Computed values

Sr₂Ti₆O₁₃ (space group C2/m, #12) by r2SCAN+U -> shear modulus 62.1 GPa, Young's modulus 161 GPa, Poisson ratio 0.30, density 4.28 g/cm³, hydrostatic bulk modulus 126 GPa, universal anisotropy index 0.74